HSEsol+SOC predicts that In2Ga3P5 in I-4m2 has a calculated smallest direct gap of 1.814 eV. In experiments on Ga0.6In0.4P (alloy, F-43m), the band gap is 1.85 eV (approximate, 30-35 nm film made by In ion implantation into GaP(111) and annealing).
r2SCAN+U and HSE06 predicts that ZnVF6 in P-1 has a strongest infrared line of 573 cm-1, a strongest infrared line's intensity of 934 km/mol, a total infrared intensity of 3511 km/mol and a highest polar longitudinal frequency of 737 cm-1.
r2SCAN gives Nb2LiNaSe4 in P-3m1 (at 600 K) a lattice thermal conductivity within one 100 nm grain (a) of 4.2 W/(m K), a lattice thermal conductivity within one 100 nm grain (b) of 4.2 W/(m K) and a lattice thermal conductivity within one 100 nm grain (c) of 0.92 W/(m K).
r2SCAN with HSE06 band edges gives the N vacancy (V_N) in Ga2MgSiN4 in I-42m a zero phonon line (hole capture at charge 0) of 3.25 eV, a relaxation energy (hole capture at charge 0) of 0.70 eV, a mean phonon energy (hole capture at charge 0) of 62 meV, a lower bound on the Huang Rhys factor (hole capture at charge 0) of 11.3, a classical barrier to nonradiative capture (hole capture at charge 0) of 2.33 eV and an emission peak if radiative (hole capture at charge 0) of 2.55 eV.
r2SCAN+U predicts that RhFeSr2O6 in R-3 has a mean phonon frequency (Sr) of 123 cm-1, a mean phonon frequency (Fe) of 233 cm-1, a mean phonon frequency (Rh) of 273 cm-1 and a mean phonon frequency (O) of 377 cm-1.
r2SCAN predicts that an isolated Ru solute atom in Cu3Au-type Mn3Ge (remark: it replaces Mn) has a heat of solution at saturation of 0.06 eV, a change of volume of 1.9 Å³ per solute atom and a solute moment of 0.4 μB.
SevenNet-l3i5 (machine-learned potential) gives In9Al3Ru4 in P1 a lowest optical phonon at the zone centre (negative if imaginary) of 32.20 cm⁻¹.
r2SCAN predicts that Ni6GeSi in P4/mmm has a net moment of 0.0 μB/atom.
r2SCAN gives double perovskite MoCaSr2O6 (at 300 K) a lattice thermal conductivity of 2.3 W/(m K), an isotopically pure lattice thermal conductivity of 2.3 W/(m K), a lattice thermal conductivity in 100 nm grains of 1.8 W/(m K), a lattice thermal diffusivity of 0.95 mm²/s, an isochoric heat capacity of 2.42 MJ/(m³ K) and a heat capacity weighted anharmonic linewidth percent of frequency of 3.9.
HSE06 gives CsAsP2O8 in R-3 a calculated band gap of 5.5 eV.
r2SCAN gives Co3Ta in Pmma (no spin) a density of 12.54 g/cm³, a cohesive energy of 5.42 eV/atom and a states at Fermi level of 0.785 per eV per atom. When Co3Ta (α, Cu3Au type, Pm-3m) is measured, the density is 12.25 g/cm³ (X-ray density, metastable phase, X-ray diffraction).
r2SCAN gives BiPt3O8 in P63mc (at 300 K) (remark: metallic, and in good metals electrons carry most of the heat; the lattice part leaves out scattering by electrons, so may be too high) a lattice thermal conductivity within one 100 nm grain (a) of 10 W/(m K), a lattice thermal conductivity within one 100 nm grain (b) of 10 W/(m K) and a lattice thermal conductivity within one 100 nm grain (c) of 2.4 W/(m K).